formula & symmetry & case & theory & remark & result \\
\hline
trigonal CrHfAs2 & #164 & - & N12 & - & net moment 0.0 μB per atom \\
amorphous Zn52In26Sn15Si7 oxide & - & - & r2SCAN with HSE06's shift & a learned potential made the glass & refractive index at 633 nm 2.043 \\
orthorhombic BaPt3Al5 & #63 & - & DFT (r2SCAN) & - & mean Bader basin volume (Ba) 25.9 Å³; mean Bader basin volume (Pt) 36.0 Å³; mean Bader basin volume (Al) 7.9 Å³ \\
Ni2In-type CaH2 & P63/mmc & started as P63/mmc & DFT (PBEsol) & - & lowest optical phonon at the zone centre (negative if imaginary) 162.5 cm⁻¹ \\
Li8PuS6 & R-3 & - & r2SCAN shifted to the HSE06 gap & - & refractive index at long wavelengths 2.16; electronic permittivity 4.66; refractive index at 589 nm 2.33; birefringence at long wavelengths 0.050; birefringence at 589 nm 0.112; onset of direct absorption at 1 per μm 2.22 eV \\
Ti3Co2PtSi3 & Cm & +3% uniaxial strain along [001] & EV93 & - & calculated band gap 0.0 eV \\
orthorhombic ScPd3Sn & #63 & - & DFT (r2SCAN) & - & reflectance (450 nm) 43 %; reflectance (550 nm) 45 %; reflectance (633 nm) 48 %; reflectance (650 nm) 49 % \\
tetragonal Ag2HgSiTe4 & #121 & Cu interstitial (Cu_{i}) & a hydrogen-like model (on r2SCAN's band mass) & a hydrogen-like estimate & defect's donor level, below the conduction-band bottom 0.00 eV; defect's deepest level, from the nearer band edge 0.00 eV \\
cubic Eu2FeH6 & #225 & biaxially strained by +1% in the (001) plane & LC-ωPBE & - & largest spin moment on one atom 6.861 μB; energy relative to the unstrained cell 0.919 meV/atom; mean in-plane stress, positive in tension 1.388 GPa \\
Pnma BeAl2O4(101) on F-43m GaP(100) & - & - & r2SCAN+rVV10 & - & work of separation 1.32 J/m²; shortest distance across 1.95 Å; interface dipole -1.02 eV \\
tetragonal Rb2CuAuBr2Cl4 & #139 & - & r2SCAN+rVV10 & - & electron density of states mass 1.8 m_e; effective density of conduction states at 300 K 5.8e+19 per cm³; distance to the next conduction band 3.20 eV; hole mass 0.34 m_e; hole density of states mass 1.1 m_e; effective density of valence states at 300 K 2.8e+19 per cm³ \\
orthorhombic RaSeCl & #71 & - & r2SCAN+rVV10 & - & calculated least direct gap with spin-orbit coupling 1.88 eV \\
rhombohedral BaNi2In & #166 & - & DFT (r2SCAN) & - & bulk modulus 60 GPa \\
cubic Pd3In & #221 & [110] axis strained uniaxially by -1.6% & hybrid DFT (HSE06) & - & density of states within about 0.2 eV of the Fermi level 0.453 states/eV per atom; mean Fermi velocity 5.696 10⁵ m/s; energy relative to the unstrained cell 1.305 meV/atom; uniaxial stress, positive in tension -1.568 GPa \\
rhombohedral Cs4Pm3YS8 & #166 & - & r2SCAN+rVV10 shifted to the HSE06 gap & - & refractive index at long wavelengths 2.18; electronic permittivity 4.75; refractive index at 589 nm 2.29; birefringence at long wavelengths 0.068; birefringence at 589 nm 0.087; Abbe number 14 \\
monoclinic ordered CuAlTe0.5S1.5 & #5 & F dopant on a S site (FS), on the 4c site with fractional coordinates (0.25, 0.28, 0.74) & r2SCAN with HSE06 band edges & - & zero phonon line (hole capture at charge -1) 1.72 eV; relaxation energy (hole capture at charge -1) 0.33 eV; mean phonon energy (hole capture at charge -1) 27 meV; lower bound on the Huang Rhys factor (hole capture at charge -1) 12.1; classical barrier to nonradiative capture (hole capture at charge -1) 1.50 eV; emission peak if radiative (hole capture at charge -1) 1.40 eV \\